DFT results

Formula & Symmetry & Functional & Electron band mass [mₑ] \\
\hline
LaLiS2 & R-3m & GGA-PBEsol & 0.51 \\
Br4Cl2K2Mn & C2/m & r²SCAN+U+rVV10 & 2.10 \\
B2ClO4Pr & P-1 & r2SCAN meta-GGA & 2.20 \\
Au5Bi2F21 & P-1 & r2SCAN meta-GGA & 2.60 \\
Br6CrTi & C2/c & r²SCAN+U+rVV10 & 5.40 \\
MnO7P2Zn & P-1 & r²SCAN+U & 0.49 \\
CoO24P6Ti4 & R-3 & r²SCAN+U & 26.00 \\
Br5ClRb2Sn & I4mm & rSCAN & 0.43 \\
Li3CuH4 & Pmn21 & r2SCAN meta-GGA & 0.54 \\
Ba2NiS5Zr & Cmc21 & r²SCAN+rVV10 & 0.64 \\
GeO6SSr & P312 & DFT-LDA & 0.50 \\
Br2In2O5Ra3 & I4/mmm & r2SCAN meta-GGA & 0.27 \\
Ag4AlS8Y3 & C2/m & r²SCAN+rVV10 & 0.45 \\
SSe2Y2 & Immm & GGA-PBEsol & 0.39 \\
C11H12FIN4O3 & P1 & r²SCAN+D3(BJ) & 1.85 \\
Br5PuSn & P21/m & r²SCAN+rVV10 & 14.00 \\